Formula, Symmetry, Theory, Result
BiMn2O5, Pbam, PBE+D3, unit cell volume (32 atoms) 369.6 Å³
V12Pt3Si, #47, DFT-r2SCAN, unit cell volume (16 atoms) 215.5 Å³; volume per atom 13.47 Å³
CsMgFeTe3, Cmcm, DFT-HSE06, unit cell volume (24 atoms) 850.8 Å³
TiCo4Ge3, #123, DFT-r2SCAN, unit cell volume (8 atoms) 97.28 Å³
CaAg6Ge2, P4/mmm, DFT-PBEsol, unit cell volume (9 atoms) 166.4 Å³
ScSiBi4, P4/nmm, r²SCAN+rVV10, unit cell volume (12 atoms) 346.4 Å³
BaCaSn2O6, #123, MACE-MPA-0 (machine-learned potential), unit cell volume 140.4 Å³; number of formula units Z 1
HoGa, #221, DFT-r2SCAN, unit cell volume 44.04 Å³; number of atoms in the cell 2
CsRbSrSi4, P21, DFT-r2SCAN, unit cell volume 941.4 Å³; number of atoms in the cell 28
Cu2ZrS3, #12, DFT-PBEsol, unit cell volume (24 atoms) 433.4 Å³; volume per atom 18.06 Å³
SrAgAl, #51, DFT-r2SCAN, unit cell volume (12 atoms) 303.7 Å³
ZrTe2O8, C2/c, DFT-r2SCAN, unit cell volume (44 atoms) 551.8 Å³
CoTi2O5 (cobalt dititanate), #15, r²SCAN+U, unit cell volume (Z = 4) 340.5 Å³; volume per atom 10.64 Å³
2H-WSSe, -, DFT (LDA), unit cell volume 109.1 Å³; number of atoms in the cell 6
Al8C5, #166, DFT-r2SCAN, "unit cell volume (hexagonal axes, Z = 3) 465.8 Å³"
monoclinic palladium diselenide, -, r²SCAN+rVV10, unit cell volume (12 atoms) 245.2 Å³; volume per atom 20.43 Å³